Simulation summary

crystal & theory & adsorption energy of CO by BEEF-vdW [eV] \\
\hline
(131)-oriented C54 titanium digermanide surface & BEEF-vdW, on RPBE's structures & -1.29 \\